Computed values

1. LaBiO₂Se (P2₁/m), +3% axial strain along [001] at fixed cross-section: r2SCAN+D3(BJ) computed E_g 2.5 eV